Computed values

URh2Ge2 (I4/mmm) by r2SCAN meta-GGA -> interband ε2 (3 eV) 11, interband ε2 (5 eV) 8.8
ZnSc2S4 thiospinel, free holes by HSE06+SOC -> highest power factor over relaxation time (300 K) 10 ×10¹⁰ W/(m K² s), highest power factor over relaxation time (600 K) 31 ×10¹⁰ W/(m K² s), highest power factor over relaxation time (900 K) 55 ×10¹⁰ W/(m K² s)
Pd3Al7 (No. 229) by r2SCAN meta-GGA -> elastic constant (C11) 219 GPa, elastic constant (C12) 68.9 GPa, elastic constant (C44) 49.1 GPa
C12H15Br3 (No. 2) by HSE06 hybrid DFT -> theoretical least direct gap 4.12 eV, theoretical band gap with spin-orbit coupling 4.02 eV
LaLu2O4 (Cmcm) by SevenNet-0 (machine-learned potential) -> lowest optical phonon at the zone centre (negative if imaginary) -45.42 cm⁻¹
LuNi2Ge2 (No. 139) by PBEsol+DMFT -> largest lasting moment of a d shell in the paramagnet 0.080 μB, largest instantaneous moment of a d shell 0.986 μB, mass enhancement of the quasiparticles 1.206
Ba6In2O (No. 225) by r2SCAN meta-GGA -> volume 39 Å³ per atom
wurtzite InN (P63mc), Ce on In's site, in equilibrium with the phases into which the crystal would decompose by r²SCAN with HSE06 band edges (remark: further charges may be stable; Its formation energy is below zero at every Fermi level, so either the crystal takes up this defect in bulk, or a competing phase that would limit it isn't listed) -> formation energy with Fermi level in mid gap -0.45 eV